Simulation summary

FeCoSn2(001) slab (space group P2/m, No. 10), top layer CoSn, then Sn and 2 Fe and, on the other side, top layer Sn, then FeCo | r²SCAN | mean surface energy 1.18 J/m² | mean tensile surface stress averaged over directions 0.4 N/m
Y3Sc3NiTe2(0001) slab (space group P-62m, No. 189), top layer Sc3Te2, then Y3Ni and, on the other side, top layer Y3Ni, then Sc3Te2 | r²SCAN | mean surface energy 1.08 J/m² | mean tensile surface stress averaged over directions 1.5 N/m
Ag4SnP10(10-11) slab (space group R3m, No. 160), top layer Ag2SnP, then 3 P and, on the other side, top layer AgP3, then 3 P | r²SCAN | mean surface energy 0.58 J/m² | mean tensile surface stress averaged over directions 0.4 N/m
ScTiCu4Ga2(001) slab (space group P4/mmm, No. 123), top layer ScGa, then 2 Cu and, on the other side, top layer 2 Cu, then TiGa | r²SCAN | mean surface energy 1.65 J/m² | mean tensile surface stress averaged over directions 3.0 N/m
inverse perovskite Yb3SnO(111) slab, top layer O, then Yb3Sn and, on the other side, top layer Yb3Sn, then O | r²SCAN | mean surface energy 1.16 J/m² | mean tensile surface stress averaged over directions 0.3 N/m
MgZr2Ag(101) slab (space group P4mm, No. 99), top layer Ag, then Mg and, on the other side, top layer Zr, then Zr and Mg | r²SCAN | mean surface energy 1.57 J/m² | mean tensile surface stress averaged over directions 1.5 N/m
ordered Ta0.5Nb2.5Sb(100) slab (space group P-4m2, No. 115), top layer Nb2Sb, then Nb and, on the other side, top layer Nb, then TaNbSb | r²SCAN | mean surface energy 2.21 J/m² | mean tensile surface stress averaged over directions 2.3 N/m
gallogermanate bromide sodalite (Na4Ga3Ge3O12Br), (211) surface, top layer half a layer of O, then O, half a layer of Na, NaGaGeO (out of NaGaGeO2) and 2 O and, on the other side, top layer O (out of NaGaGeO2), then half a layer of Na, half a layer of O and GaGe | r²SCAN | mean surface energy 0.96 J/m² | filled surface states above valence top 1.63 eV | mean tensile surface stress averaged over directions 0.2 N/m
V3Co(110) slab (space group Pm-3n, No. 223), top layer V, then Co and, on the other side, top layer V, then V and Co | r²SCAN | mean surface energy 3.40 J/m² | mean tensile surface stress averaged over directions 2.0 N/m
Mn3FeCo4(101) slab (space group P4/mmm, No. 123), top layer Co, then Fe and, on the other side, top layer Mn, then Co, Mn, Co and Mn | r²SCAN | mean surface energy 2.49 J/m² | mean tensile surface stress averaged over directions 1.4 N/m
CaGa2Al2(101) slab (space group I4/mmm, No. 139), top layer Ca, then Al and, on the other side, top layer Al, then Ga | r²SCAN | mean surface energy 0.94 J/m² | mean tensile surface stress averaged over directions 0.8 N/m
Nb6RuPd (space group Pm-3), (111) surface, ending in Pd over 3 Nb and, on the other side, ending in 3 Nb over Ru | r²SCAN | mean surface energy 2.65 J/m² | mean tensile surface stress averaged over directions 3.3 N/m
IrAu4Zn5(001) slab (space group P4/mmm, No. 123), top layer Zn, then Ir and, on the other side, top layer Au, then Zn, Au, Zn and Au | r²SCAN | mean surface energy 1.02 J/m² | mean tensile surface stress averaged over directions 1.2 N/m
ZrRh4Zn2Ga (space group P4/mmm), (100) surface, ending in ZrRh2Zn over Rh2ZnGa and, on the other side, ending in Rh2ZnGa over ZrRh2Zn | r²SCAN | mean surface energy 1.98 J/m² | mean tensile surface stress averaged over directions 3.1 N/m
CaZn2Al2(001) slab (space group I4/mmm, No. 139), top layer Ca, then Zn and, on the other side, top layer Zn, then 2 Al | r²SCAN | mean surface energy 1.24 J/m² | mean tensile surface stress averaged over directions 0.4 N/m
Co3GaGe2(0001) slab (space group P6/mmm, No. 191), top layer 2 Ge, then Co3Ga and, on the other side, top layer Co3Ga, then 2 Ge | r²SCAN | mean surface energy 1.41 J/m² | mean tensile surface stress averaged over directions 2.8 N/m